First-principles data

Formula; Symmetry; System; Method; Result
AgCuCdSnSe₄(001) slab; I4̄, no. 82; a half layer of AgCd termination above 2 Se; r²SCAN+rVV10; "average surface formation energy 0.76 J/m^2; average isotropic surface stress (positive = tensile) -0.1 N/m"
C14 ZrOs₂(0001) slab; -; a half layer of Zr termination above Os and, on the other side, a half layer of Zr termination above 3 Os; DFT-r2SCAN; "average surface formation energy 2.96 J/m^2; average isotropic surface stress (positive = tensile) 3.6 N/m"
Ta₄C₃N(210) slab; Pm3̄m, no. 221; Ta₂C₂ termination above Ta₂CN and, on the other side, Ta₂CN termination above Ta₂C₂; DFT-r2SCAN; "average surface formation energy 2.34 J/m^2; average isotropic surface stress (positive = tensile) 1.9 N/m"
antiperovskite Mn₃PtN(100) slab; -; MnPt termination above Mn₂N and, on the other side, Mn₂N termination above MnPt; DFT-r2SCAN; "average surface formation energy 1.56 J/m^2; average isotropic surface stress (positive = tensile) 2.1 N/m"
Ca₁₃Al₁₄(110) slab; C2/m, no. 12; CaAl₂ termination above Ca and, on the other side, Ca termination above Ca and Ca; DFT-r2SCAN; "average surface formation energy 0.82 J/m^2; average isotropic surface stress (positive = tensile) 1.1 N/m"
La₃ZnO(101) slab; Imma, no. 74; La termination above La₂O₂ and, on the other side, La₂Zn₂ termination above La; r²SCAN+rVV10; "average surface formation energy 1.04 J/m^2; average isotropic surface stress (positive = tensile) 1.1 N/m"
Sc2Zn5In; Amm2; (100) surface, ending in ScZn2In over ScZn3 and, on the other side, ending in ScZn3 over ScZn2In; DFT-r2SCAN; "average surface formation energy 1.05 J/m^2; average isotropic surface stress (positive = tensile) 2.0 N/m"
BaCa(O₂)₂(001) slab; P1̄, no. 2; a half layer of O termination above Ba and, on the other side, a half layer of O termination above CaO₂; DFT-r2SCAN; "average surface formation energy 0.66 J/m^2; energy of occupied surface states above the valence band maximum 0.50 eV; average isotropic surface stress (positive = tensile) 0.4 N/m"
NaTb(SO₄)₂·H₂O(112̄0) slab; P3₁21, no. 152; 2 O termination above 2 O and 2 O and, on the other side, 3 O termination above O₂H₂; DFT-r2SCAN; "average surface formation energy 0.36 J/m^2; energy of occupied surface states above the valence band maximum 0.51 eV; energy separation of unfilled surface states below the conduction-band bottom 0.14 eV; average isotropic surface stress (positive = tensile) 0.6 N/m"
Nb3Si; I-4; (101) surface, ending in Nb over Nb and Si and, on the other side, ending in Nb over Si; DFT-r2SCAN; "average surface formation energy 2.42 J/m^2; average isotropic surface stress (positive = tensile) 1.7 N/m"
Cd₃SeS₂(132) slab; Fdd2, no. 43; Cd₃SeS₂ termination above Cd₃SeS₂; r²SCAN+rVV10; "average surface formation energy 0.54 J/m^2; average isotropic surface stress (positive = tensile) 0.2 N/m"
Y₃Mg₃Ir₂Pd(0001) slab; P6̄2m, no. 189; Mg₃Ir₂ termination above Y₃Pd and, on the other side, Y₃Pd termination above Mg₃Ir₂; DFT-r2SCAN; "average surface formation energy 1.28 J/m^2; average isotropic surface stress (positive = tensile) 1.3 N/m"
BaSrAs₂(112̄0) slab; P6̄2m, no. 189; a half layer of Sr termination above 2 Ba and, on the other side, a half layer of Sr termination above 2 Sr; r²SCAN+rVV10; "average surface formation energy 0.84 J/m^2; average isotropic surface stress (positive = tensile) 0.4 N/m"
ScB₂C₂(001) slab; Pbam, no. 55; Sc termination above B₂C₂ and, on the other side, B₂C₂ termination above Sc; DFT-r2SCAN; "average surface formation energy 2.24 J/m^2; average isotropic surface stress (positive = tensile) 1.2 N/m"
AuGa₅Te₈(001) slab; C2, no. 5; a half layer of GaTe₂ termination above Te and 2 Ga and, on the other side, a half layer of GaTe₂ termination above Te and AuGa; r²SCAN+rVV10; "average surface formation energy 0.54 J/m^2; average isotropic surface stress (positive = tensile) 0.4 N/m"
TeSe(012) slab; P1, no. 1; a half layer of Te termination above Te and, on the other side, a half layer of Te termination above Se; r²SCAN+rVV10; "average surface formation energy 0.29 J/m^2; average isotropic surface stress (positive = tensile) 0.2 N/m"
Pr₃InO(110) slab; Pm3̄m, no. 221; PrInO termination above 2 Pr and, on the other side, 2 Pr termination above PrInO; DFT-r2SCAN; "average surface formation energy 1.20 J/m^2; average isotropic surface stress (positive = tensile) 1.3 N/m"
NdRhSi₂(010) slab; Cmcm, no. 63; a half layer of Si termination above Nd and, on the other side, a half layer of Si termination above Si; DFT-r2SCAN; "average surface formation energy 1.71 J/m^2; average isotropic surface stress (positive = tensile) 0.3 N/m"
ZrFe₆P₄(101̄0) slab; P6̄m2, no. 187; Fe termination above 2 Fe and, on the other side, 2 P termination above Fe; DFT-r2SCAN; "average surface formation energy 1.89 J/m^2; average isotropic surface stress (positive = tensile) 1.8 N/m"
Zn₂TeSe(113̄) slab; Cm, no. 8; Zn₂TeSe termination above Zn₂TeSe; r²SCAN+rVV10; "average surface formation energy 0.47 J/m^2; average isotropic surface stress (positive = tensile) 0.3 N/m"
Nb3O5; Cc; (112) surface, ending in 5 O over 6 Nb; DFT-r2SCAN; "average surface formation energy 1.10 J/m^2; average isotropic surface stress (positive = tensile) 0.3 N/m"
VW2MnB4; Pmm2; (001) surface, ending in B over W and V and, on the other side, ending in B over W and Mn; DFT-r2SCAN; "average surface formation energy 2.64 J/m^2; average isotropic surface stress (positive = tensile) 3.6 N/m"
ZrTi₃Sb₄(011̄2) slab; R3, no. 146; a half layer of Sb termination above Sb and TiSb and, on the other side, a half layer of Sb termination above TiSb; DFT-r2SCAN; "average surface formation energy 1.10 J/m^2; average isotropic surface stress (positive = tensile) 2.2 N/m"
Sr₆Al₇O₁₆(211) slab; I4̄3d, no. 220; a half layer of O termination above O and SrO₂ and, on the other side, a half layer of O termination above O and Sr; DFT-r2SCAN; "average surface formation energy 1.19 J/m^2; average isotropic surface stress (positive = tensile) 0.2 N/m"
Cu3Si; I4/mmm; (001) surface, ending in 2 Cu over CuSi and, on the other side, ending in CuSi over 2 Cu; DFT-r2SCAN; "average surface formation energy 1.65 J/m^2; average isotropic surface stress (positive = tensile) 1.1 N/m"
Fe₂VAl(111) slab; Fm3̄m, no. 225; a half layer of Fe termination above V and, on the other side, a half layer of Fe termination above Al; DFT-r2SCAN; "average surface formation energy 3.89 J/m^2; average isotropic surface stress (positive = tensile) 2.1 N/m"
Ag₄TeSe₅(101) slab; I4/m, no. 87; Se termination above Ag and Se and, on the other side, Ag termination above Se, Ag and Se; DFT-r2SCAN; "average surface formation energy 0.41 J/m^2; average isotropic surface stress (positive = tensile) 0.2 N/m"
ZnSnAsP; I212121; (011) surface, ending in half a plane of As over Zn; DFT-r2SCAN; "average surface formation energy 0.82 J/m^2; energy separation of unfilled surface states below the conduction-band bottom 0.40 eV; average isotropic surface stress (positive = tensile) 1.6 N/m"
Pt₆B(010) slab; C2/c, no. 15; 4 Pt termination above 2 Pt and, on the other side, 2 Pt termination above Pt₂B; DFT-r2SCAN; "average surface formation energy 1.87 J/m^2; average isotropic surface stress (positive = tensile) 1.0 N/m"
δ-TaN; Fm-3m; (331) surface, ending in N over Ta and, on the other side, ending in Ta over N; DFT-r2SCAN; "average surface formation energy 1.79 J/m^2; average isotropic surface stress (positive = tensile) 1.4 N/m"
Gd2(C3H2O6)3·6H2O; R32; (0001) surface, ending in 3 H over 3 H and 3 O and, on the other side, ending in Gd over 3 O; r²SCAN+rVV10; "average surface formation energy 0.39 J/m^2; energy separation of unfilled surface states below the conduction-band bottom 0.40 eV; average isotropic surface stress (positive = tensile) 0.5 N/m"
C15 CaNi₂(100) slab; -; Ca termination above 2 Ni and, on the other side, 2 Ni termination above Ca; DFT-r2SCAN; "average surface formation energy 1.33 J/m^2; average isotropic surface stress (positive = tensile) 1.8 N/m"